Simulation summary

Calculations on As₃In₄N (P3m1, No. 156) with vdW-DF yield a cell volume V (Z = 1) of 223.3 Å³ and a volume per atom of 27.92 Å³.
With SevenNet-0 (machine-learned potential), we obtain for Al₃Co (Cmcm, No. 63) a cell volume V (Z = 4) of 220.3 Å³.
With HSE06, we obtain for Ba₄CuFeO₆ (C2/m, No. 12) a cell volume V (Z = 2) of 420.9 Å³ and a volume per atom of 17.54 Å³.
Calculations on Ge₂Sb₂Zr₅ (Cmcm, No. 63) with r²SCAN+rVV10 yield a cell volume V of 731.2 Å³ and a number of atoms in the cell of 36.
With r²SCAN+D4, we obtain for HgP₂ (P3̄m1, No. 164) a cell volume V (3 atoms) of 69.27 Å³.
Calculations on IrSbTe (P2₁3, No. 198) with HSE06 yield a cell volume V of 262.5 Å³ and a number of formula units Z of 4.
Calculations on half-Heusler LiMgSb (F4̄3m, No. 216) with r²SCANh yield a cell volume V (12 atoms) of 290.5 Å³.
Calculations on HNa₈O₁₂P₃ (Pmn2₁, No. 31) with r2SCAN yield a cell volume V (48 atoms) of 646.1 Å³.
Calculations on CsK3In2Cl6 (C2/m) with r²SCAN+rVV10 yield a cell volume V (24 atoms) of 785.0 Å³ and a volume per atom of 32.71 Å³.
With PBEsol, we obtain for chalcopyrite AsGa₂Sb a cell volume V (16 atoms) of 406.9 Å³ and a volume per atom of 25.43 Å³.
With r²SCAN+U, we obtain for Ga7Ti8SbF48 (P-1) a cell volume V of 819.2 Å³ and a number of atoms in the cell of 64.
With PET-OMat-S (machine-learned potential), we obtain for PdCuCoSn (Pmm2) a cell volume V of 117.9 Å³ and a number of atoms in the cell of 8.
Calculations on tetragonal Al₃Zr with EAM (force field) yield a cell volume V of 295.5 Å³ and a number of formula units Z of 4.
With r2SCAN, we obtain for CuGa3P2Se2 (P-4m2) a cell volume V of 168.1 Å³, a number of formula units Z of 1 and a volume per atom of 21.01 Å³.
Calculations on Cu3AgZn (C2/c) with HSE06 yield a cell volume V of 272.1 Å³, a number of formula units Z of 4 and a volume per atom of 13.61 Å³.
Calculations on CsPbBiCl6 (P312) with r2SCAN yield a cell volume V of 354.7 Å³, a number of formula units Z of 1 and a volume per atom of 39.41 Å³.
With HSE06, we obtain for La2PdO4 (I41/acd) a cell volume V of 838.3 Å³ and a number of atoms in the cell of 56.
Calculations on Mg₃Ni (P4₂/mnm, No. 136) with revTPSS yield a cell volume V of 311.4 Å³ and a number of atoms in the cell of 16.
Calculations on CsPbCl3 (Cmcm) with LDA (remark: doubtful: it relaxed to a cell whose proportions differ from the given one's by over 8%) yield a cell volume V of 607.0 Å³ and a number of atoms in the cell of 20.
Calculations on S₃Sb₄ (R3̄m, No. 166) with rev-vdW-DF2 yield a cell volume V (hexagonal axes, 42 atoms) of 1104 Å³.
With r2SCAN, we obtain for Li₂Mg₂Si₂Sr (R3̄m, No. 166) a cell volume V (hexagonal axes) of 443.5 Å³ and a number of atoms in the cell of 21.
With r²SCAN+U, we obtain for Co₂CsO₄ (I4̄, No. 82) a cell volume V of 273.0 Å³ and a number of atoms in the cell of 14.
With PBE, we obtain for Lu₂O₈PTa (Cm, No. 8) a cell volume V of 278.6 Å³, a number of formula units Z of 2 and a volume per atom of 11.61 Å³.
Calculations on AgCo₂Y₂ (Cmmm, No. 65) with r2SCAN yield a cell volume V of 200.8 Å³ and a number of formula units Z of 2.
Calculations on I₆KLiSr₂ (R3, No. 146) with r²SCAN+rVV10 yield a cell volume V (hexagonal axes, 30 atoms) of 1270 Å³.
With PET-OMat-S (machine-learned potential), we obtain for Ni₅V (Cmmm, No. 65) a cell volume V (Z = 2) of 132.2 Å³ and a volume per atom of 11.02 Å³.
Calculations on KMnO₂ (Cmcm, No. 63) with r²SCAN+U yield a cell volume V of 275.2 Å³ and a number of atoms in the cell of 16.
With r²SCAN+rVV10, we obtain for As₄NbSr₃ (Pnma, No. 62) a cell volume V (32 atoms) of 894.4 Å³.
With r2SCAN, we obtain for GeNbZr (I4/mmm, No. 139) a cell volume V of 223.4 Å³ and a number of formula units Z of 4.
Calculations on HfRuSi (P6̄2m, No. 189) with r²SCAN+rVV10 yield a cell volume V of 138.6 Å³ and a number of formula units Z of 3.
With PET-OMAD-S (machine-learned potential), we obtain for AuCuIn₂Se₄ (I4̄, No. 82) a cell volume V (Z = 2) of 409.3 Å³.
Calculations on Bi₃S₆Sb (Cm, No. 8) with r²SCAN+D4 yield a cell volume V (20 atoms) of 536.0 Å³ and a volume per atom of 26.80 Å³.